Calculated properties

We ran rev-vdW-DF2 on AgZnGaS3 (silver zinc gallium sulfide) [Cm, monoclinic] and found that its cell volume is 251.9 Å³ and its number of atoms in the cell is 12.

When NbF5 (niobium fluoride) [C2/m, monoclinic] is calculated with r2SCAN+D3, the cell volume (48 atoms) is 659.0 Å³.

We ran r2SCAN on Hf2Ni12Si7 (hafnium nickel silicide) [P-3, trigonal] and found that its cell volume (21 atoms) is 254.5 Å³.

When TiTaRu2 [Fm-3m] is calculated with r2SCAN, the cell volume (16 atoms) is 241.1 Å³.

We ran MACE-MPA-0 (machine-learned potential) on PdPtMnTe6 (palladium platinum manganese telluride) [P312, trigonal] and found that its cell volume is 236.3 Å³, its number of formula units Z is 1 and its volume per atom is 26.25 Å³.

We ran PET-MAD-S 1.6 (machine-learned potential) on MgPb2S2Se [Immm, orthorhombic] and found that its cell volume is 294.8 Å³ and its number of formula units Z is 2.

When NbCl2Br2 [Cm, monoclinic] is calculated with PET-OMat-S+D3(BJ) (machine-learned potential), the cell volume (Z = 4) is 544.3 Å³ and the volume per atom is 27.21 Å³.

When Zr2InC (zirconium indium carbide) [R3m, rhombohedral] is calculated with r2SCAN, the cell volume (hexagonal axes) is 220.9 Å³ and the number of formula units Z is 3.

We ran r2SCAN on Ca2RuO5 (calcium ruthenium oxide) [P2_12_12_1, orthorhombic] and found that its cell volume (32 atoms) is 396.5 Å³.

When CuPtAgAl intermetallic [F-43m, cubic] is calculated with LDA, the cell volume (Z = 4) is 224.7 Å³.

We ran r2SCAN+rVV10 on Ca4YSe5 (calcium yttrium selenide) [I4/mmm, tetragonal] and found that its cell volume (20 atoms) is 503.0 Å³.

We ran r2SCAN on VRu3Si (vanadium ruthenium silicide) [Cmcm, orthorhombic] and found that its cell volume (20 atoms) is 261.4 Å³.

When TaTiCo6 intermetallic [I4mm, tetragonal] is calculated with PBEsol, the cell volume (Z = 2) is 182.2 Å³ and the volume per atom is 11.39 Å³.

When Ga3BN3As [P3m1] is calculated with r2SCAN, the cell volume (8 atoms) is 103.3 Å³.

We ran GAM on K4Na2AsSb [P-6m2] and found that its cell volume (8 atoms) is 303.2 Å³.

We ran r2SCAN on TlCrAsO6 [C2, monoclinic] and found that its cell volume (18 atoms) is 200.3 Å³ and its volume per atom is 11.13 Å³.